With DFT (r2SCAN), we obtain for Sc$_{3}$ZrPt$_{4}$ (space group #139) an intensity reflection coefficient at 450 nm of 15 %, an intensity reflection coefficient at 550 nm of 55 %, an intensity reflection coefficient at 633 nm of 60 % and an intensity reflection coefficient at 650 nm of 62 %.
With r2SCAN+rVV10 shifted to the HSE06 gap, we obtain for C$_{18}$H$_{8}$O$_{2}$S$_{2}$ (space group #14) a zero-frequency electronic refractive index of 2.22, a high-frequency dielectric constant ε$_{∞}$ of 4.94, a real refractive index (589 nm) of 2.68, a Δn (long-wavelength limit) of 0.906, a birefringence value (Δn) at λ = 589 nm of 1.556 and a direct absorption edge (α = 1 μm⁻¹) of 2.22 eV.
Calculations on Mg$_{2}$FeSbO$_{6}$ (space group #146) (evaluated at temperature T = 300 K) with r2SCAN+U yield a cubic-to-harmonic force ratio in percent at classical thermal displacements of 14, a percentage contribution of four-phonon processes to the scattering of heat-carrying phonons of 3 and an off-diagonal contribution to lattice thermal conductivity in percent of 2.
With rVV10, we obtain for a two-dimensional crystal of Nb$_{2}$WMo$_{2}$S$_{10}$ (space group #8) (1L) a N(E) within ~0.2 eV of E$_{F}$ of 0.385 states/eV per atom.
Calculations on the point defect $\mathrm{Ta_{Al}}$ in α-alumina with r2SCAN with HSE06 band edges yield an emission FWHM at 300 K for hole capture in charge state +1 of 0.80 eV.
With r2SCAN with HSE06 band edges, we obtain for the point defect $\mathrm{O_{i}}$ in magnesium oxide (in the growth environment that most promotes this defect) (remark: further charges may be stable) a defect formation energy of the +1 charge state for E$_{F}$ at the valence band edge of 2.89 eV, a defect formation energy of the 0 charge state for E$_{F}$ at the valence band edge of 3.76 eV, a defect formation energy of the -1 charge state for E$_{F}$ at the valence band edge of 8.82 eV and a defect formation energy of the -2 charge state for E$_{F}$ at the valence band edge of 13.80 eV.
With DFT (r2SCAN), we obtain for ScFe$_{6}$Sn$_{6}$ (space group #191) a plasma frequency of 2.29 eV, a r.m.s. Fermi speed of 2.68 ×10⁵ m/s, a ρ·λ of 27.5 ×10⁻¹⁶ Ω m², a minimum plasma frequency of 2.13 eV, an ω$_{p}$,max of 2.57 eV and a ρ × λ (best axis) of 26.1 ×10⁻¹⁶ Ω m².
With r2SCAN with HSE06 band edges, we obtain for interstitial H in AlN (space group F-43m) a (+1/−1) charge transition level above the VBM of 3.12 eV and a (+1/−1) charge transition level below the CBM of 1.43 eV.
With DFT (r2SCAN), we obtain for HfPd2Bi (space group P4/mmm) a ρλ figure of merit along the worst transport axis of 22.2 ×10⁻¹⁶ Ω m².
With hybrid DFT (HSE06), we obtain for the AgCuAl$_{2}$Se$_{4}$ (102) surface (space group #121) (Se termination above AgCuAl$_{2}$Se$_{2}$, from the bulk band edges) a CBM depth below vacuum of 4.13 eV.
Calculations on GeVF$_{5}$ (space group #15) with r2SCAN+U yield a J$_{s}$ of 0.24 T.
Calculations on Se substituting for Al in MgAl2O4 (space group Cmcm) (1 in 12) with DFT-PBEsol (remark: doubtful) yield a theoretical maximum bandgap in the neighbourhood of the Fermi energy of 1.526 eV.
With DFT (r2SCAN), we obtain for N on As's site next to interstitial H in zinc-blende GaAs (space group F-43m) a (+1/0) charge transition level above the VBM of 0.73 eV.
With r2SCAN+U, we obtain for Ca$_{2}$Fe$_{3}$Sb(PO$_{4}$)$_{6}$ (space group #146) an energy above the hull (EAH) of 9 meV per atom, a mass density of 3.35 g/cc and a formation energy per atom including spin-orbit coupling of -2.442 eV atom⁻¹.
With r2SCAN+SOC, we obtain for ordered Hg$_{0.5}$Cd$_{0.5}$O (space group #12) (remark: The undoped crystal's own electrons and holes change the coefficient by 10 μV/K or more up to 10¹⁸ per cm³ at 900 K, and the second set's often at heavier doping and lower temperature too. Those values hang on the gap, and on giving electrons and holes the same relaxation time. r2SCAN usually makes a gap too narrow. HSE06 gives these bands a gap of 1.97 eV) a 600 K intrinsic carrier concentration of 7.7e+15 cm⁻³ and a 900 K intrinsic carrier concentration of 3.7e+17 cm⁻³.
Calculations on Cs$_{2}$NiCrS$_{4}$ (space group #70) with DFT (r2SCAN) yield an avg. spin mag. moment per Ni integration sphere of 0.31 μ_B and an avg. spin mag. moment per Cr integration sphere of 0.40 μ_B.